First-principles data

Compound & Space group & Theory & Result \\
\hline
RbAu4Cd6 & #187 & DFT-PBEsol & unit cell volume 243.8 Å³; number of atoms in the cell 11 \\
CsMg2Ca2As3 & Pmmm & DFT-PBEsol & cell volume 245.0 Å³; number of formula units Z 1; volume per atom 30.63 Å³ \\
ordered Cd0.5Zn0.5O & #194 & MS2 & unit cell volume 122.0 Å³; number of atoms in the cell 8 \\
BaAg2ZrO4 & #12 & MACE-MPA-0 (machine-learned potential) & cell volume V (16 atoms) 302.7 Å³; volume per atom 18.92 Å³ \\
TaW3 & Immm & DFT-PBEsol & volume of the conventional unit cell (Z = 2) 128.8 Å³; volume per atom 16.11 Å³ \\
NH4LuCl4 & #15 & r2SCAN+rVV10 & conventional cell volume 713.2 Å³; number of atoms in the cell 40 \\
TaPt6Sb & #123 & TM & volume of the unit cell (8 atoms) 127.7 Å³ \\
Rb2FeTiO4 & I-4 & r2SCAN+U & volume of the unit cell (Z = 2) 273.9 Å³ \\
Co3Cu4Ga & #156 & SevenNet-0 (machine-learned potential) & volume of the conventional unit cell 96.48 Å³; number of formula units Z 1 \\
LiAg2Al & #225 & WC & cell volume V (Z = 4) 246.8 Å³ \\
UB12 & #225 & DFT-PBE & cell volume (52 atoms) 412.9 Å³; volume per atom 7.940 Å³ \\
BaPb2SnS4 & #74 & r2SCAN+rVV10 & cell volume (32 atoms) 875.2 Å³ \\
C9H18N2O4 & #4 & r2SCAN+rVV10 & volume of the unit cell 567.6 Å³; number of formula units Z 2; volume per atom 8.600 Å³ \\
AgAl3 & #59 & DFT-r2SCAN & unit cell volume (8 atoms) 129.2 Å³ \\
ZrGaAl2 & #139 & optB88-vdW & volume of the conventional unit cell 143.5 Å³; number of atoms in the cell 8; volume per atom 17.94 Å³ \\
BaSrAuAs & #216 & DFT-r2SCAN & volume of the conventional unit cell (Z = 4) 476.1 Å³ \\